DFT results

When Y2Al3 [Cmcm] is calculated with r2SCAN, the unit cell volume (20 atoms) is 448.3 Å³.
When InV5 [Cmmm, No. 65] is calculated with PBEsol, the cell volume V (12 atoms) is 169.9 Å³.
We ran r2SCAN on SnAgTi [P63/mmc, No. 194] and found that its unit cell volume is 114.2 Å³, its number of atoms in the cell is 6 and its volume per atom is 19.04 Å³.
When Ga9Ir3Sr2 [C2/c, No. 15] is calculated with r2SCAN, the unit cell volume is 982.8 Å³, the number of formula units Z is 4 and the volume per atom is 17.55 Å³.
When MoFeCa2O6 double perovskite is calculated with PBEsol (remark: doubtful), the unit cell volume is 214.0 Å³ and the number of atoms in the cell is 20.
When Fe2Cr3Si3 [Ibam, No. 72] is calculated with PBE, the cell volume is 368.3 Å³, the number of atoms in the cell is 32 and the volume per atom is 11.51 Å³.
We ran r2SCANh on AlZnPS [R3m, No. 160] and found that its unit cell volume (hexagonal axes, 12 atoms) is 240.1 Å³.
We ran SevenNet-0 (machine-learned potential) on Ge3Sn3N8 [Cc, No. 9] and found that its cell volume (56 atoms) is 837.1 Å³.
When cubic spinel zinc germanate [Fd-3m, No. 227] is calculated with r2SCAN, the cell volume V is 577.9 Å³ and the number of formula units Z is 8.
We ran PET-OMat-S (machine-learned potential) on In5Al2GaTe8 [C2] and found that its cell volume is 1042 Å³ and its number of atoms in the cell is 32.
When AlGa7S8 [P3m1, No. 156] is calculated with rVV10, the unit cell volume is 357.8 Å³ and the number of formula units Z is 1.
When C18H14N2 [P21] is calculated with r2SCAN+rVV10, the unit cell volume (Z = 2) is 601.8 Å³.
We ran PBEsol on PbPt5Ge [P4/mmm, No. 123] and found that its volume of the unit cell is 116.3 Å³ and its number of formula units Z is 1.
When Zn2Pt3Ta [P4/mmm, No. 123] is calculated with HSE06, the cell volume (Z = 1) is 89.55 Å³ and the volume per atom is 14.92 Å³.
We ran r2SCAN+rVV10 on Li2PdF6 [C2/m] and found that its unit cell volume is 198.4 Å³, its number of formula units Z is 2 and its volume per atom is 11.02 Å³.
When Ca2CdTe3 [P-3m1] is calculated with r2SCAN, the cell volume V (6 atoms) is 186.7 Å³.